Computed values

## RuRh2Au in P4/mmm, No. 123
DFT (r2SCAN) results
remark: metallic, and in good metals electrons carry most of the heat
bulk-to-shear modulus ratio: 2.21
longitudinal sound velocity: 5.21 km s⁻¹
sound velocity vT (shear mode): 2.77 km s⁻¹
Debye-averaged speed of sound: 3.09 km s⁻¹
Debye temperature: 377 K
lower limit of lattice thermal conductivity: 1.0 W/(m K)

## PdAu2 in I4/mmm, No. 139
DFT (r2SCAN) results
remark: metallic, and in good metals electrons carry most of the heat
bulk-to-shear modulus ratio: 5.84
longitudinal sound velocity: 3.47 km s⁻¹
sound velocity vT (shear mode): 1.30 km s⁻¹
Debye-averaged speed of sound: 1.47 km s⁻¹
Debye temperature: 172 K
lower limit of lattice thermal conductivity: 0.52 W/(m K)

## Cd4SeSPo2 in Aem2, No. 39
DFT (PBEsol) results
bulk elastic modulus: 45 GPa

## MgNiO2 in I41/amd
rigid-ion Morse (force field) results
remark: not the ground state
bulk elastic modulus: 181 GPa